Computed values

We ran r²SCAN on intermetallic Mg2TiPd3 [P4/mmm, #123] and found that its interband ε2 (3 eV) is 10 and its interband ε2 (5 eV) is 7.4.

When intermetallic MgSn5 [C2/m, #12] is calculated with r²SCAN, the interband ε2 (3 eV) is 7.9 and the interband ε2 (5 eV) is 1.4.

We ran r²SCAN on HfPd2Zn3 [P4mm] and found that its interband ε2 (0.5 eV) is 119, its interband ε2 (0.75 eV) is 58, its interband ε2 (1 eV) is 41, its interband ε2 (1.25 eV) is 29, its interband ε2 (1.5 eV) is 18 and its interband ε2 (2 eV) is 12.

When the zirconium gallium carbide Zr2GaC [R-3m, #166] is calculated with r²SCAN, the interband ε2 (0.5 eV) is 14, the interband ε2 (0.75 eV) is 22, the interband ε2 (1 eV) is 25, the interband ε2 (1.25 eV) is 23, the interband ε2 (1.5 eV) is 23 and the interband ε2 (2 eV) is 18.

When the zirconium platinum hydride ZrPtH [P4/nmm, #129] is calculated with r²SCAN, the interband ε2 (0.5 eV) is 7.4, the interband ε2 (0.75 eV) is 6.1, the interband ε2 (1 eV) is 9.7, the interband ε2 (1.25 eV) is 9.9, the interband ε2 (1.5 eV) is 11 and the interband ε2 (2 eV) is 15.

When Sc2Zn16Ga [R3m] is calculated with r²SCAN, the interband ε2 (3 eV) is 26 and the interband ε2 (5 eV) is 5.0.

We ran r2SCAN+rVV10 on Pt3Y8AsTe4 [R-3m, #166] and found that its interband ε2 (0.5 eV) is 50, its interband ε2 (0.75 eV) is 23, its interband ε2 (1 eV) is 13, its interband ε2 (1.25 eV) is 8.1, its interband ε2 (1.5 eV) is 5.5 and its interband ε2 (2 eV) is 3.0.

We ran r2SCAN+rVV10 on the strontium gallium phosphide Sr4GaP4 [P42/nmc, #137] and found that its interband ε2 (3 eV) is 5.5 and its interband ε2 (5 eV) is 8.4.

We ran r²SCAN on Sc8Ge3Se4S [R-3m, #166] and found that its interband ε2 (3 eV) is 8.9 and its interband ε2 (5 eV) is 7.3.

We ran r²SCAN on intermetallic Pd2Au [Immm, #71] and found that its interband ε2 (3 eV) is 9.9 and its interband ε2 (5 eV) is 4.9.

When Mg5Pd4Al4 [I4/m] is calculated with r²SCAN, the interband ε2 (0.5 eV) is 113, the interband ε2 (0.75 eV) is 104, the interband ε2 (1 eV) is 69, the interband ε2 (1.25 eV) is 41, the interband ε2 (1.5 eV) is 28 and the interband ε2 (2 eV) is 16.

We ran r²SCAN on intermetallic Ca3Pt8In [R3m, #160] and found that its interband ε2 (0.5 eV) is 68, its interband ε2 (0.75 eV) is 48, its interband ε2 (1 eV) is 48, its interband ε2 (1.25 eV) is 31, its interband ε2 (1.5 eV) is 26 and its interband ε2 (2 eV) is 20.

When intermetallic NbNi4Au [F-43m, #216] is calculated with r²SCAN, the interband ε2 (3 eV) is 18 and the interband ε2 (5 eV) is 6.5.

When ZrFeCoSn [F-43m] is calculated with r²SCAN, the interband ε2 (3 eV) is 18 and the interband ε2 (5 eV) is 11.

When MgNi6As4 [P-6m2] is calculated with r²SCAN, the interband ε2 (0.5 eV) is 99, the interband ε2 (0.75 eV) is 59, the interband ε2 (1 eV) is 40, the interband ε2 (1.25 eV) is 21, the interband ε2 (1.5 eV) is 19 and the interband ε2 (2 eV) is 14.

We ran r²SCAN on intermetallic Sc6CuAl5 [Cmmm, #65] and found that its interband ε2 (0.5 eV) is 19, its interband ε2 (0.75 eV) is 12, its interband ε2 (1 eV) is 16, its interband ε2 (1.25 eV) is 23, its interband ε2 (1.5 eV) is 29 and its interband ε2 (2 eV) is 26.